HfZr3S6Se2 (P3m1) | TM (remark: doubtful: it includes the strain energy of another functional's geometry) | formation energy: -1.59 eV per atom